Computed values

formula; space group; theory; result
NbVNi14; P4/mmm; r2SCAN meta-GGA; "Nb 4d PDOS per atom integrated over occupied states 4.4; normalized first moment of the occupied Nb 4d projected density of states about EF -3.69 eV; V 3d PDOS per atom integrated over occupied states 3.9; normalized first moment of the occupied V 3d projected density of states about EF -2.73 eV; Ni 3d PDOS per atom integrated over occupied states 8.8; normalized first moment of the occupied Ni 3d projected density of states about EF -2.26 eV"
thortveitite (scandium pyrosilicate); -; HSE06 hybrid DFT; "Nv*K* for holes (HSE06) 2.0; HSE06 hole effective mass along the lightest direction 1.83 m_e; mh* in the heaviest direction (HSE06) 6.69 m_e; minimum vertical separation between the two highest valence bands near the VBM (HSE06) 0.04 eV; assured hole Fermi surface complexity factor (HSE06) 1.1; assured hole density-of-states effective mass (HSE06) 3.48 m_e"
Ru₄Pt₃; I4/mmm, no. 139; BEEF-vdW; calculated band-gap energy 0.00 eV
Ga₄Ge₃; Pm, no. 6; r2SCAN meta-GGA; ΔEf 0.05 eV atom⁻¹